- ordered Mg₀.₅Zn₀.₅Se (Pmc2₁): r2SCAN+rVV10 Pugh's ratio B/G 2.77, longitudinal elastic wave velocity (vl) 4.51 km/s, transverse sound velocity 2.23 km/s, average elastic wave velocity vm 2.50 km/s, TD 257 K, lower limit of lattice thermal conductivity 0.60 W/mK
- ZrOS (P213): DFT-r2SCAN net magnetic moment μ 0.0 Bohr magnetons per atom
- amorphous Ti56Ta18Si14Zr12: DFT-r2SCAN (remark: a learned potential made the glass; some cells are partly ordered; this method failed its lab check) thermal conductivity (electron + phonon) at 600 K 9.04 W/mK
- Rb2Cd2F4BrCl (I4mm): DFT-r2SCAN density 4.123 g/cc, avg. NN distance rNN 2.403 Å, unit-cell parameter a 6.005 Å, cell parameter along the c axis 13.11 Å, average distance from Cl to the nearest atom 2.486 Å, average distance from Br to the nearest atom 2.584 Å
- Pd3Au (I4/mmm): DFT-r2SCAN reflectance (λ = 450 nm) 60 %, reflectance (λ = 550 nm) 66 %, reflectance (λ = 633 nm) 69 %, reflectance (λ = 650 nm) 70 %
- sodium strontium sulfide (Na₂SrS₂) (P3̄m1): MS2 computed minimum direct band gap 3.533 eV
- lanthanum yttrium ruthenium silicide (La₂YRu₃Si₆) (C2/m): DFT-r2SCAN mean bond length at the Ru site for 6-fold coordination 2.436 Å
- half-Heusler ThNiSn, p-type conduction: HSE06 + SOC highest power factor normalised by the relaxation time at 300 K with a Seebeck coefficient of magnitude no less than 100 microvolts per K 6.7 ×10¹⁰ W/(m K² s), highest power factor normalised by the relaxation time at 600 K with a Seebeck coefficient of magnitude no less than 100 microvolts per K 29 ×10¹⁰ W/(m K² s)
- intermetallic CaCuSn (P4/nmm): SevenNet-l3i5 (machine-learned potential) formation energy per atom -0.4 eV atom⁻¹
- Ag₂BiPO₆ (C2/m): MS2 (remark: doubtful: it includes the strain energy of another functional's geometry) formation energy per atom -1.1 eV atom⁻¹
- Sc2Cd2C (R-3m): DFT-r2SCAN intraband plasma frequency 4.14 eV, rms electron group velocity at EF 4.84 ×10⁵ m/s, product of electrical resistivity ρ and carrier mean free path λ 15.1 ×10⁻¹⁶ Ω m², minimum plasma energy ħω_p 3.38 eV, ωp,max 4.47 eV, ρ0λ along the best axis 13.6 ×10⁻¹⁶ Ω m²
- BaZnOTe (P6₃mc): r2SCAN and r2SCAN+rVV10 n (E ⊥ c) 2.518, refractive index nc (E ∥ c) 2.118
- Tb2Fe17C (C2/m), (001) surface: DFT-r2SCAN specific surface energy 1.9 J/m2
- zinc titanium nitride (P3m1): DFT-r2SCAN density 5.54 g/cc
- HfGeTe, slab model of the (100) surface, ~10 Å thick, outermost Ge replaced by Si: HSEsol+SOC WF 4.6 eV
- rhombohedral dibismuth tritelluride, +3% strain along the [112̄0] axis, no transverse cell relaxation: r2SCAN+rVV10 E(ε) − E(0) 6.557 meV per atom, uniaxial stress (+ tensile, − compressive) 1.944 GPa
- strontium cadmium oxide (SrCd₂O₃) (Immm), at the lattice parameters of SrZn₂O₃: r2SCAN+D4 minimum optical phonon frequency ω_min at the Γ point (imaginary modes negative) -212.1 1/cm, ε∞ (isotropic average) 4.621, long-wavelength index of refraction (isotropic average) 2.150
- intermetallic VFeCoBe (F4̄3m): DFT-HSE06 computed smallest direct gap 1.21 eV, computed band gap with SOC 1.16 eV, computed min. direct gap (incl. SOC) 1.20 eV
- GdInO3 (P63cm): DFT-r2SCAN effective mass of conduction electrons within the a–b plane 0.39 mₑ, electron m* (∥ c) 0.42 mₑ
- CaNbNO₂ (P4mm): optB86b-vdW computed minimum direct band gap 2.014 eV
- intermetallic Mn₂AgZn₉ (P4/mmm): DFT-r2SCAN bulk elastic modulus 97 GPa
- strontium palladium oxide (Sr₃Pd₂O₆) (C2/c): DFT-r2SCAN ω_max 617 1/cm, highest long-wavelength LO phonon frequency ωLO 617 1/cm, ⟨ωph⟩ 300 1/cm, θD (from mean phonon frequency) 576 K, largest phonon DOS gap 19 1/cm, ZPE 55.8 meV per atom
- cesium copper plutonium telluride (CsCuPuTe₃) (Cmcm): r2SCAN+rVV10 mean Bader charge on cesium atoms 0.78 e, mean Bader charge on copper atoms 0.19 e, mean Bader charge on plutonium atoms 1.60 e, mean Bader charge on tellurium atoms -0.86 e
- lanthanum scandium germanide (La₃Sc₂Ge₃) (P6₃/mcm), neutral nitrogen in an interstitial position, periodic cell with 32 atoms: DFT-r2SCAN DOS within ~0.4 eV of EF 0.857 states/eV per atom